DFT results

We ran DFT (r2SCAN) on Pt₂RhSi (Fmmm) and found that its electronic density of states at the Fermi level N(EF) is 0.76 per eV per atom.

When Sr₃RuO₆ (P2₁/c) is calculated with DFT (r2SCAN), the avg. Bader charge (Sr) is 1.61 e, the avg. Bader charge (Ru) is 2.28 e and the avg. Bader charge (O) is -1.18 e.